* cubic Ba₃AsBr₃ (Pm-3m): r2SCAN+D3(BJ) volume 41 Å³ per atom
* 2H-silicon carbide (P6₃mc): r2SCAN lattice thermal conductivity along a at 300 K by the Boltzmann equation in r2SCAN 501.60 W/(m K), lattice thermal conductivity along b at 300 K by the Boltzmann equation in r2SCAN 501.60 W/(m K), lattice thermal conductivity along c at 300 K by the Boltzmann equation in r2SCAN 428.99 W/(m K), free path beyond which half of the heat is carried at 300 K by the Boltzmann equation in r2SCAN 950.9 nm, mean lattice thermal conductivity with one isotope of each element at 300 K by the Boltzmann equation in r2SCAN 537.84 W/(m K), share of the heat-carrying phonons' scattering that is by four-phonon collisions at 300 K by the Boltzmann equation in r2SCAN 1.2 % [experimental value: SiC (4H, P63mc): thermal conductivity = 345 W/(m K) (single crystal, along c, 300 K, semi-insulating); SiC (6H, P63mc): thermal conductivity = 4.9 W/(cm K), or 490 W/(m K) (in the basal plane, 298 K)]
* SrLaAsO (Pmc21): r2SCAN+rVV10 quadrupole coupling size (La) 125 MHz, highest NQR line (La) 26.7 MHz, field gradient Vzz (As) 4.32 ×10²¹ V/m², field gradient's asymmetry (As) 0.72, quadrupole coupling size (As) 32.5 MHz, highest NQR line (As) 17.6 MHz
* monoclinic Cs₆SI₂Cl₂ (C2/m): r2SCAN + spin-orbit coupling r2SCAN gap with the coupling 2.29 eV
* trigonal InGa₃AsSb₃ (P3m1): PBEsol lowest optical phonon at the zone centre (negative if imaginary) 28.30 cm⁻¹
* orthorhombic iron(II) disulfide, temperature: 300 K: r2SCAN frequency below which heat is carried (50%) 188 cm-1, frequency below which heat is carried (90%) 292 cm-1
* Pd6SnPb (R-3m), 2 + 2 superlattice: r2SCAN calculated band gap 0.0 eV
* monoclinic Ba₆Pd₂I₃Br (C2/m): r2SCAN+rVV10 electrons per atom (filled shells, Br 4p) 5.8, band centre from the Fermi level (filled shells, Br 4p) -6.12 eV
* tetragonal K₂Sc₂Sb₂O (I4/mmm), recoil-free γ-ray resonance absorption by antimony-121: r2SCAN+rVV10 isomer shift against InSb (Sb) 1.26 mm/s, quadrupole coupling (Sb) -0.43 mm/s, field gradient Vzz (Sb) 0.98 ×10²¹ V/m², field gradient's asymmetry (Sb) 0.00
* Al(001)/Ge(001) interface with S on the Ge site, incorporated dose: 1.55x10^14 at/cm2: HSE06 (remark: another sort of site lies lower; an idealized interface; the same calculation in r2SCAN failed its lab check) energy relative to the main interface site (in place of Ge, in the interior of Ge) 1.74 eV, energy relative to the main interface site (in place of Ge, in the third atomic layer of Ge) 0.95 eV, energy relative to the main interface site (in place of Ge, in the second atomic layer of Ge) 0.00 eV, energy relative to the main interface site (in place of Ge, in the first atomic layer of Ge) 0.02 eV, energy relative to the main interface site (in place of Al, in the first atomic layer of Al) -0.49 eV
* rhombohedral silver tantalate (AgTaO₃) (R-3c): r2SCAN strongest infrared line 45 cm-1, strongest infrared line's intensity 2129 km/mol, total infrared intensity 9814 km/mol, highest polar longitudinal frequency 769 cm-1
* Ni₃Ge (100)/Cu₂ZnSnS₄ (001) stack: r2SCAN+rVV10 shortest distance across 2.15 Å, interface dipole 1.28 eV